Calculated properties

* Al<sub>3</sub>PAs<sub>2</sub> in I-4m2: HSE06 conventional cell volume (12 atoms) 264.3 Å³
* Ti<sub>2</sub>Ir in I4/mcm: PBEsol conventional cell volume (Z = 4) 197.5 Å³
* CeCuInS3 in Cmcm: r²SCAN conventional cell volume (24 atoms) 572.4 Å³, volume per atom 23.85 Å³
* CsLi2I3 in P-4m2: PBEsol conventional cell volume 217.9 Å³, number of formula units Z 1
* TaVMo<sub>2</sub>O<sub>11</sub> in R3m: rev-vdW-DF2 conventional cell volume (hexagonal axes, 45 atoms) 669.0 Å³
* CuAlS2 in P21: HSE06 conventional cell volume (Z = 6) 460.3 Å³
* LuAlGeO<sub>5</sub> in Pbam: r²SCAN conventional cell volume 330.6 Å³, number of atoms in the cell 32
* Ba<sub>3</sub>O<sub>2</sub>F in Immm: r²SCAN conventional cell volume 253.9 Å³, number of formula units Z 2